Computed values

With r2SCAN, we obtain for trigonal scandium protactinium molybdenum oxide ScPaMoO₆ (#163) an energy above hull of 213 meV/atom, a cohesive energy of 6.77 eV/atom, a states at Fermi level of 0.03 per eV per atom, an unenhanced Sommerfeld coefficient of 0.72 mJ/(mol K²), a density of 6.75 g/cm³ and a formation energy with spin-orbit coupling of -3.101 eV/atom.
Calculations on monoclinic strontium magnesium antimonide Sr₃Mg₂Sb₄ (#12) with r²SCAN+rVV10 yield an energy above hull of 27 meV/atom, a cohesive energy of 3.30 eV/atom, a states at Fermi level of 0.11 per eV per atom, an unenhanced Sommerfeld coefficient of 2.25 mJ/(mol K²), a density of 4.65 g/cm³ and a formation energy with spin-orbit coupling of -1.008 eV/atom.
Calculations on orthorhombic hafnium molybdenum germanide HfMoGe (#62) with PBEsol+DMFT yield an electronic heat capacity coefficient γ of 3.696 mJ/(mol K²).
Calculations on triclinic CuFeP₂O₇ (#1) with r²SCAN+U yield an isochoric heat capacity (50 K) of 34 J/(mol K), an isochoric heat capacity (100 K) of 80 J/(mol K), an isochoric heat capacity (200 K) of 145 J/(mol K), an isochoric heat capacity (298 K) of 184 J/(mol K), an isochoric heat capacity (600 K) of 239 J/(mol K) and an isochoric heat capacity (1000 K) of 260 J/(mol K).